Compound & Space group & Functional & Mean linear thermal expansion at 300 K by r2SCAN [10⁻⁶/K] & Mean linear thermal expansion from 300 to 1000 K by r2SCAN [10⁻⁶/K] & Mean Grüneisen parameter at 300 K by r2SCAN & Thermal pressure coefficient at 300 K by r2SCAN [MPa/K] \\
\hline
La$_{4}$CoNi & Pmc2$_{1}$ & r²SCAN, quasi-harmonic to first order & 7.6 & 7.8 & 0.57 & 0.88 \\